Calculated properties

[DFT (r2SCAN)] GdWN₃ in P2₁/m: m_h at 8° to the (001) plane normal = 0.53 m_e, m_h* (∥ b) = 1.4 m_e, m* of holes at 8° from the a-axis = 5.2 m_e
[DD-r²SCANH] Sc₂Hf₂O₇ in C2/m, using the In₂Hf₂O₇ cell parameters: theoretical band-gap energy = 7.18 eV
[DFT (r2SCAN)] Ba₂Ag₄Sn₃Sb in P4̄m2: wavelength of the dip in R(λ) = 540 nm, R_min at the reflectivity dip = 35 %
[r²SCAN+rVV10] amorphous Al₂₀Si₁₁.₄Ca₇.₉O₆₀.₇ (remark: a learned potential made the glass): average Al Born effective charge Z* = 2.63 e, average Ca Born effective charge Z* = 2.37 e, average O Born effective charge Z* = -1.75 e, average Si Born effective charge Z* = 3.08 e